Simulation summary

We ran r²SCAN, quasi-harmonic to first order, at constant pressure, with the electrons' part, if any on Y3GaO6 (Cmc21, #36) and found that its CP (r²SCAN, T = 300 K) is 199 J/(mol K). We ran r²SCAN, quasi-harmonic to first order, at constant pressure, with the electrons' part, if any on HfTaCo4 (F-43m) and found that its CP (r²SCAN, T = 300 K) is 145.2 J/(mol K). We ran r²SCAN, quasi-harmonic to first order, at constant pressure, with the electrons' part, if any on CaVO2 (R-3m) and found that its CP (r²SCAN, T = 300 K) is 81.6 J/(mol K). We ran r²SCAN, quasi-harmonic to first order, at constant pressure, with the electrons' part, if any on Sc3HfIr8Al4 (Pm-3m, #221) and found that its CP (r²SCAN, T = 300 K) is 376 J/(mol K). When YZrNi8B2 (P6/mmm) is calculated with r²SCAN, quasi-harmonic to first order, at constant pressure, with the electrons' part, if any, the CP (r²SCAN, T = 300 K) is 269 J/(mol K). When Y11Mg9Ni4 (Cmmm, #65) is calculated with r²SCAN, quasi-harmonic to first order, at constant pressure, with the electrons' part, if any, the CP (r²SCAN, T = 300 K) is 595 J/(mol K). We ran r²SCAN, quasi-harmonic to first order, at constant pressure, with the electrons' part, if any on YZr4N4 (I4/m) and found that its CP (r²SCAN, T = 300 K) is 188.1 J/(mol K). When MgNi2Al (Fm-3m, #225) is calculated with r²SCAN, quasi-harmonic to first order, at constant pressure, with the electrons' part, if any, the CP (r²SCAN, T = 300 K) is 92.8 J/(mol K). When ScAg4 (I4/m, #87) is calculated with r²SCAN, quasi-harmonic to first order, at constant pressure, with the electrons' part, if any, the CP (r²SCAN, T = 300 K) is 126.0 J/(mol K). We ran r²SCAN+rVV10, quasi-harmonic to first order, at constant pressure, with the electrons' part, if any on MgCd3S4 (P-43m) and found that its CP (r²SCAN, T = 300 K) is 182.4 J/(mol K). When HfTa3C4 (Pm-3m, #221) is calculated with r²SCAN, quasi-harmonic to first order, at constant pressure, with the electrons' part, if any, the CP (r²SCAN, T = 300 K) is 152.8 J/(mol K). When TiVN (P4/nmm, #129) is calculated with r²SCAN, quasi-harmonic to first order, at constant pressure, with the electrons' part, if any, the CP (r²SCAN, T = 300 K) is 59.1 J/(mol K). We ran r²SCAN, quasi-harmonic to first order, at constant pressure, with the electrons' part, if any on Ni2PdP (Cmcm, #63) and found that its CP (r²SCAN, T = 300 K) is 94.0 J/(mol K). We ran r²SCAN, quasi-harmonic to first order, at constant pressure, with the electrons' part, if any on spinel nickel orthogermanate (Ni2GeO4) and found that its CP (r²SCAN, T = 300 K) is 131.6 J/(mol K). We ran r²SCAN, quasi-harmonic to first order, at constant pressure, with the electrons' part, if any on FeVO4 (iron(III) vanadate) (P-43m, #215) and found that its CP (r²SCAN, T = 300 K) is 112.2 J/(mol K). When LiZr4N5 (I4/m, #87) is calculated with r²SCAN, quasi-harmonic to first order, at constant pressure, with the electrons' part, if any, the CP (r²SCAN, T = 300 K) is 201 J/(mol K). We ran r²SCAN, quasi-harmonic to first order, at constant pressure, with the electrons' part, if any on elpasolite Cs2NaErF6 and found that its CP (r²SCAN, T = 300 K) is 239 J/(mol K). We ran r²SCAN+rVV10, quasi-harmonic to first order, at constant pressure, with the electrons' part, if any on ordered CdTe0.75Se0.25 (P-43m, #215) and found that its CP (r²SCAN, T = 300 K) is 48.6 J/(mol K). We ran r²SCAN, quasi-harmonic to first order, at constant pressure, with the electrons' part, if any on LaNiP (P63/mmc, #194) and found that its CP (r²SCAN, T = 300 K) is 72.3 J/(mol K). We ran r²SCAN+rVV10, quasi-harmonic to first order, at constant pressure, with the electrons' part, if any on HfTiN2 (R-3m) and found that its CP (r²SCAN, T = 300 K) is 78.8 J/(mol K). We ran r²SCAN, quasi-harmonic to first order, at constant pressure, with the electrons' part, if any on Sc2NiGa8 (P4/mmm, #123) and found that its CP (r²SCAN, T = 300 K) is 271 J/(mol K). We ran r²SCAN, quasi-harmonic to first order, at constant pressure, with the electrons' part, if any on BiBO3 (P21/c) and found that its CP (r²SCAN, T = 300 K) is 84.5 J/(mol K). When MnCu4Sn (F-43m) is calculated with r²SCAN, quasi-harmonic to first order, at constant pressure, with the electrons' part, if any, the CP (r²SCAN, T = 300 K) is 148.2 J/(mol K). Measurements on Y2O3 (Ia-3) find a heat capacity of 102 J/(mol K) (298 K). When cubic yttrium(III) oxide (Y2O3) (Ia-3, #206) is calculated with r²SCAN, quasi-harmonic to first order, at constant pressure, with the electrons' part, if any, the CP (r²SCAN, T = 300 K) is 102.0 J/(mol K). When GdAsO4 (gadolinium(III) arsenate) (I41/amd, #141) is calculated with r²SCAN, quasi-harmonic to first order, at constant pressure, with the electrons' part, if any, the CP (r²SCAN, T = 300 K) is 111.6 J/(mol K). When Ca3La3Pt4 (R-3, #148) is calculated with r²SCAN+rVV10, quasi-harmonic to first order, at constant pressure, with the electrons' part, if any, the CP (r²SCAN, T = 300 K) is 252 J/(mol K). We ran r²SCAN, quasi-harmonic to first order, at constant pressure, with the electrons' part, if any on Cu2MgSiSe4 (I-42m, #121) and found that its CP (r²SCAN, T = 300 K) is 186.4 J/(mol K). When spinel cadmium aluminum sulfide (CdAl2S4) (Fd-3m, #227) is calculated with r²SCAN, quasi-harmonic to first order, at constant pressure, with the electrons' part, if any, the CP (r²SCAN, T = 300 K) is 154.7 J/(mol K). We ran r²SCAN, quasi-harmonic to first order, at constant pressure, with the electrons' part, if any on tetragonal yttrium dicarbide (YC2) (I4/mmm, #139) and found that its CP (r²SCAN, T = 300 K) is 57.0 J/(mol K). When sigma-phase Nb2Rh is calculated with r²SCAN, quasi-harmonic to first order, at constant pressure, with the electrons' part, if any, the CP (r²SCAN, T = 300 K) is 73.8 J/(mol K). When CuIn2PS2 (I-4m2, #119) is calculated with r²SCAN+rVV10, quasi-harmonic to first order, at constant pressure, with the electrons' part, if any, the CP (r²SCAN, T = 300 K) is 137.4 J/(mol K). When Mo3Si4 (I4/mmm, #139) is calculated with r²SCAN, quasi-harmonic to first order, at constant pressure, with the electrons' part, if any, the CP (r²SCAN, T = 300 K) is 152.6 J/(mol K).